Calculated properties

crystal; symmetry; method; result
monoclinic Mn₂WO₇; P2₁, monoclinic; r2SCAN+U+rVV10; "conventional cell volume 807.2 Å³; number of formula units Z 8"
Ta5Sn; Cmmm; r²SCAN; "unit-cell volume (12 atoms) 221.3 Å³; volume per atom 18.44 Å³"
trigonal CoAg; P3m1, trigonal; GGA-PBEsol; "unit cell volume 54.65 Å³; number of formula units Z 2; volume per atom 13.66 Å³"
tetragonal Heusler Rh₂FeSn; -; optB86b-vdW; "unit-cell volume (Z = 2) 119.2 Å³; volume per atom 14.90 Å³"
orthorhombic GaB₂Sb₃; Imm2, orthorhombic; rVV10; unit cell volume (12 atoms) 265.9 Å³
CrVO4-type aluminum orthophosphate; -; SevenNet-l3i5+D3(BJ) (machine-learned potential); volume of the conventional unit cell (Z = 4) 233.3 Å³
triclinic In(NO₃)₂F; P1̄, triclinic; r2SCAN+rVV10; volume of the conventional unit cell (10 atoms) 128.0 Å³
orthorhombic YAl₂N₃; Immm, orthorhombic; MACE-MPA-0 (machine-learned potential); "unit cell volume 130.1 Å³; number of formula units Z 2; volume per atom 10.84 Å³"